First-principles data

With r2SCAN, we obtain for TiCuP<sub>2</sub> [P4/nmm] a DOS at E<sub>F</sub> of 0.35 per eV per atom.
With r2SCAN, we obtain for Ti<sub>5</sub>Sb<sub>3</sub>S [P6<sub>3</sub>/mcm] a DOS at E<sub>F</sub> of 0.65 per eV per atom.
With r2SCAN, we obtain for sigma-phase V<sub>2</sub>Co a DOS at E<sub>F</sub> of 0.95 per eV per atom.
Calculations on Sr<sub>2</sub>Cu<sub>4</sub>AuSb<sub>3</sub> [P-4m2] with r2SCAN yield a DOS at E<sub>F</sub> of 0.26 per eV per atom.